MnCoPtNi in Pmmm
functional: rev-vdW-DF2
remark: another spin order may be lower
net moment m per formula unit: 4.35 μ_B

Fe4Pt4Ni in I4/mmm
functional: HSE12
magnetic moment per formula unit: 16.00 μB

Zr2CrN in P-3m1
functional: AM05
net magnetic moment: 0.00 μB per formula unit

Sr16Mn7GeMo8O48 in P-1
functional: r2SCAN+U
total spin moment: 5.00 μB/formula unit

YIrAl2 in Cmcm
functional: DFT (r2SCAN)
total spin moment: 0.00 μB/formula unit

La2AgAlB9 in I4/mmm
functional: DFT (r2SCAN)
magnetic moment: 0.00 μB per formula unit

Cs2CdGeTe4 in C2/c
functional: r2SCAN+rVV10
magnetic moment per formula unit: 0.00 μB

spinel magnesium indium oxide
functional: DFT (r2SCAN)
net magnetic moment: 0.00 μB/formula unit

RhFeBi2O8 in Cmmm
functional: DFT (PBEsol)
remark: another spin order may be lower
magnetic moment: 1.73 μB/formula unit

scandium vanadate in P2/c
functional: DFT (r2SCAN)
total spin moment: 0.00 μB/formula unit

IST in Immm
functional: r2SCAN+rVV10
magnetic moment: 0.00 μB per formula unit

Mg3CuIn2 in P4/mmm
functional: DFT (r2SCAN)
total spin moment: 0.00 μB/formula unit

PmAlSi in I41md
functional: DFT (r2SCAN)
remark: 4f moments left out
total spin moment: 0.00 μB/formula unit

CaMnAs2 in P4/nmm
functional: DFT (r2SCAN)
net moment m per formula unit: 0.00 μ_B

MgFePt2 in P4/mmm
functional: DFT-LDA
remark: other calculations of this phase find no net moment
total spin moment: 3.37 μB per formula unit

Tl2PbCrCl6 in P-1
functional: r2SCAN+U+rVV10
magnetic moment per formula unit: 0.00 μB

LaBr4O2(ClO2) in P-1
functional: r2SCAN+rVV10
magnetic moment per formula unit: 0.00 μB

Cs4Ni3F10 in Cmce
functional: r2SCAN+U
magnetic moment per formula unit: 0.00 μB

KPt in P63/mmc
functional: r2SCAN+rVV10
magnetic moment: 0.00 μB per formula unit

Cu2RuO5 in P21/c
functional: DFT (r2SCAN)
remark: the magnetic order is undecided
magnetic moment per formula unit: 0.00 μB

B2 FeCo
functional: DFT (r2SCAN)
net magnetic moment: 4.8 μB per formula unit

MnSiN2 in P63/mmc
functional: HISS
remark: not the ground state
net moment m per formula unit: 3.0 μ_B

Mg3Pt6CoNi2 in C2/m
functional: PBEsol+SOC
remark: doubtful; another spin order may be lower
net moment m per formula unit: 3.42 μ_B

Li3TaSe4 in P-43m
functional: r2SCAN+rVV10
net magnetic moment: 0.00 μB per formula unit

Fe3Ni2Rh2 in C2/m
functional: DFT (r2SCAN)
M_tot: 12.26 μB per formula unit

Ra2P2S6 in R-3m
functional: r2SCAN+rVV10
M_tot: 0.00 μB per formula unit

SrTb2Se4 in Pnma
functional: hybrid DFT (HSE06)
remark: 4f moments left out
magnetic moment: 0.00 μB/formula unit

iron monoaluminide in Pm-3m
functional: DFT-LDA
remark: other calculations of this phase find no net moment
total spin moment per formula unit: 0.67 μB

Ba2NiRhN2 in Pmmm
functional: DFT (r2SCAN)
magnetic moment: 0.00 μB/formula unit

TiCrB2 in Pmc21
functional: DFT (r2SCAN)
net moment m per formula unit: 0.00 μ_B

NaTl3Te4 in I422
functional: hybrid DFT (HSE06)
magnetic moment: 0.00 μB/formula unit

CsCr2F5 in P-62m
functional: r2SCAN+U
total spin moment per formula unit: 0.00 μB